Task: estimate the r²SCAN+rVV10 result for monoclinic BaPd₂Bi₂ intermetallic (P2₁/m).
Answer: elastic constant (C55) 27.1 GPa, elastic constant (C66) 21.8 GPa and elastic constant (C15) 3.7 GPa

Task: estimate the r2SCAN result for trigonal Pb₅Ge₃O₁₁ (P3).
Answer: elastic constant (C15) -2.0 GPa

Task: estimate the r2SCAN result for orthorhombic Sc₂HfCu₃ intermetallic (Cmmm).
Answer: elastic constant (C11) 172 GPa, elastic constant (C12) 66.6 GPa, elastic constant (C13) 91.2 GPa, elastic constant (C22) 172 GPa, elastic constant (C23) 83.4 GPa and elastic constant (C33) 147 GPa

Q: What does r²SCAN+rVV10 give for orthorhombic BaCaMgTe₃ (barium calcium magnesium telluride) (Cmcm) (remark: elastically unstable)?
A: The elastic constant (C11) is 66.4 GPa, the elastic constant (C12) is 24.9 GPa, the elastic constant (C13) is 16.4 GPa, the elastic constant (C22) is 50.7 GPa, the elastic constant (C23) is 13.1 GPa and the elastic constant (C33) is 48.7 GPa.

Task: estimate the r²SCAN+U result for monoclinic Fe₂CrO₅ (iron chromium oxide) (C2/c).
Answer: elastic constant (C44) 91.7 GPa, elastic constant (C55) 92.1 GPa, elastic constant (C66) 82.0 GPa, elastic constant (C15) 40.4 GPa, elastic constant (C25) 9.6 GPa and elastic constant (C35) -6.2 GPa

Q: What does r2SCAN give for BaRh2In5 (Immm)?
A: The elastic constant (C44) is 25.1 GPa, the elastic constant (C55) is 27.8 GPa and the elastic constant (C66) is 40.8 GPa.

Q: What does r2SCAN give for monoclinic Zr₂Fe₃Ni₄ intermetallic (C2/m)?
A: The elastic constant (C11) is 282 GPa, the elastic constant (C12) is 111 GPa, the elastic constant (C13) is 82.1 GPa, the elastic constant (C22) is 290 GPa, the elastic constant (C23) is 100 GPa and the elastic constant (C33) is 312 GPa.

Q: What does r²SCAN+rVV10 give for monoclinic BaSb₂Se₄ (P2₁/c)?
A: The elastic constant (C11) is 47.1 GPa, the elastic constant (C12) is 22.9 GPa, the elastic constant (C13) is 26.6 GPa, the elastic constant (C22) is 44.9 GPa, the elastic constant (C23) is 19.0 GPa and the elastic constant (C33) is 49.6 GPa.

Task: estimate the r2SCAN result for monoclinic Al₂Ag₂TeS₃ (C2).
Answer: elastic constant (C11) 82.2 GPa, elastic constant (C12) 49.3 GPa, elastic constant (C13) 45.7 GPa, elastic constant (C22) 75.1 GPa, elastic constant (C23) 51.3 GPa and elastic constant (C33) 90.6 GPa

Task: estimate the r2SCAN result for tetragonal TiNiAg intermetallic (I4mm).
Answer: elastic constant (C11) 203 GPa, elastic constant (C12) 155 GPa, elastic constant (C13) 110 GPa, elastic constant (C33) 204 GPa, elastic constant (C44) 74.9 GPa and elastic constant (C66) 107 GPa

Task: estimate the r²SCAN+rVV10 result for monoclinic BiCrSe₃ (bismuth chromium selenide) (P2₁/m).
Answer: elastic constant (C44) 8.3 GPa, elastic constant (C55) 11.6 GPa, elastic constant (C66) 31.9 GPa, elastic constant (C15) -0.2 GPa, elastic constant (C25) -0.9 GPa and elastic constant (C35) -0.1 GPa

Task: estimate the r2SCAN result for trigonal SrMg₂N₂ (strontium magnesium nitride) (P3̄m1).
Answer: elastic constant (C11) 202 GPa, elastic constant (C12) 51.8 GPa, elastic constant (C13) 53.2 GPa, elastic constant (C33) 198 GPa, elastic constant (C44) 86.2 GPa and elastic constant (C14) -16.5 GPa

Q: What does r2SCAN give for orthorhombic MoRh₂Pt intermetallic (Amm2)?
A: The elastic constant (C11) is 492 GPa, the elastic constant (C12) is 213 GPa, the elastic constant (C13) is 204 GPa, the elastic constant (C22) is 454 GPa, the elastic constant (C23) is 200 GPa and the elastic constant (C33) is 456 GPa.

Task: estimate the r2SCAN result for orthorhombic LaYGa₃ intermetallic (Cmcm).
Answer: elastic constant (C11) 119 GPa, elastic constant (C12) 37.4 GPa, elastic constant (C13) 39.1 GPa, elastic constant (C22) 161 GPa, elastic constant (C23) 34.0 GPa and elastic constant (C33) 157 GPa

Task: estimate the r2SCAN result for La3Zn8 (Immm).
Answer: elastic constant (C11) 81.0 GPa, elastic constant (C12) 44.5 GPa, elastic constant (C13) 57.7 GPa, elastic constant (C22) 113 GPa, elastic constant (C23) 46.3 GPa and elastic constant (C33) 102 GPa

Task: estimate the r²SCAN+rVV10 result for orthorhombic C₅H₂N₄ (Pca2₁).
Answer: elastic constant (C11) 34.7 GPa, elastic constant (C12) 18.9 GPa, elastic constant (C13) 9.9 GPa, elastic constant (C22) 41.2 GPa, elastic constant (C23) 16.6 GPa and elastic constant (C33) 20.8 GPa